Computed values

Ni2 Pd9 Se1 [No. 123]; PBEsol+DMFT; largest lasting moment of a d shell in the paramagnet: 0.744 μB; largest instantaneous moment of a d shell: 1.042 μB